Compound, Symmetry, Functional, Formation energy [eV/atom]
AlInPAs, Pm, PET-OMAD-S+D3(BJ) (machine-learned potential), -0.26
PtIrNiFe2, R3m, r2SCAN, -0.12
AgSbP2S6, P-31c, r2SCAN+rVV10, -0.29
TaHf2Si2, P4/mbm, PBEsol, -0.85